[r²SCAN] Cs₂NaRuOF₅ (I4mm, #107): unit cell volume = 336.6 Å³, number of atoms in the cell = 20, volume per atom = 16.83 Å³
[GGA-PBEsol] CsYCdCl₆ (P312, #149): unit-cell volume = 307.7 Å³, number of atoms in the cell = 9
[r²SCAN+rVV10] Fr₂Hg₃Cl₈ (Cm, #8): unit cell volume = 820.3 Å³, number of formula units Z = 2, volume per atom = 31.55 Å³
[r²SCAN+rVV10] MoRu2Al (Fm-3m): unit cell volume = 223.2 Å³, number of atoms in the cell = 16
[HSEsol] Cs2RbSbBr6 (Fm-3m): unit cell volume = 1689 Å³, number of atoms in the cell = 40
[HSE] Al₃PtAu₂ (P4/mmm, #123): cell volume = 92.93 Å³, number of atoms in the cell = 6
[HSEsol] Li₃ThSnAs₃ (R3̄m, #166): unit cell volume (hexagonal axes, Z = 6) = 1027 Å³
[PET-OMat-S (machine-learned potential)] La2NiSi6 (Amm2): unit cell volume (18 atoms) = 352.6 Å³, volume per atom = 19.59 Å³
[PET-OMat-S (machine-learned potential)] Cs₂PbBr₄ (C2/m, #12): unit-cell volume (14 atoms) = 594.1 Å³
[r²SCAN] BaSrRh₂O₆ (P3m1, #156): unit-cell volume = 140.1 Å³, number of formula units Z = 1
[HSE06+D3(BJ)] Hf2ZrSSe5 (Cm): unit cell volume (18 atoms) = 420.2 Å³
[r²SCANh] Na2SO3 (P-3): conventional cell volume = 154.6 Å³, number of atoms in the cell = 12
[vdW-DF-cx] orthorhombic silicon(IV) sulfide: conventional cell volume (12 atoms) = 291.1 Å³, volume per atom = 24.26 Å³
[PET-OMAD-S (machine-learned potential)] Cs2K2Cu3Ag (Pmm2): cell volume V = 281.1 Å³, number of formula units Z = 1
[SevenNet-0 (machine-learned potential)] CuAl₃As₂Se₂ (P4̄m2, #115): cell volume V = 182.8 Å³, number of formula units Z = 1, volume per atom = 22.85 Å³
[r²SCAN] cadmium metastannate (R3c, #161): unit cell volume (hexagonal axes, Z = 6) = 371.7 Å³, volume per atom = 12.39 Å³
[PET-MAD-S 1.6 (machine-learned potential)] BaAg₂GeSe₃S (Cm, #8): cell volume = 418.1 Å³, number of formula units Z = 2
[r²SCAN] B₃AlN₂As₂ (Pm, #6): unit cell volume (8 atoms) = 87.94 Å³
[HSE] MgZn5 (P-6m2): unit-cell volume (6 atoms) = 96.94 Å³
[r²SCAN+rVV10] Zr₃S₄ (Pm3̄m, #221): cell volume V = 137.3 Å³, number of formula units Z = 1, volume per atom = 19.61 Å³
[HSE03] Mn₂Fe (C2/c, #15): cell volume (Z = 4) = 120.2 Å³
[r²SCAN+U] double perovskite Sr₂CoTeO₆: unit cell volume (Z = 2) = 252.6 Å³
[HSE06+D3] Cu₂ZnSiSe₂S₂ (C2, #5): volume of the conventional unit cell (16 atoms) = 303.2 Å³
[HSE] Cu3Au-type Pt₃Mg: unit cell volume = 60.16 Å³, number of formula units Z = 1
[r²SCAN] Lu₂AlSi₂ (Immm, #71): volume of the conventional unit cell = 188.7 Å³, number of atoms in the cell = 10
[r²SCAN] La₃SnO₆ (Cmc2₁, #36): unit cell volume (Z = 4) = 659.6 Å³
[revPBE+D3] Cd3F2Br2Cl2 (Fmmm): volume of the unit cell (36 atoms) = 1074 Å³
[PET-MAD-S 1.6 (machine-learned potential)] Ni4Se3O (I-42m): cell volume (Z = 2) = 247.7 Å³
[r²SCAN+D3(BJ)] alpha-mercury(II) sulfide: conventional cell volume = 144.9 Å³, number of formula units Z = 3, volume per atom = 24.15 Å³
[PET-MAD-S 1.6 (machine-learned potential)] ordered Cd₀.₅Hg₀.₅Te (P3m1, #156): unit-cell volume = 141.6 Å³, number of atoms in the cell = 4
[DFT-LDA] jamesonite Pb₄FeSb₆S₁₄: cell volume V = 1093 Å³, number of formula units Z = 2
[rev-vdW-DF2] ordered Ta₂Se₀.₅S₀.₅ (P4/nmm, #129): unit cell volume (12 atoms) = 214.9 Å³, volume per atom = 17.91 Å³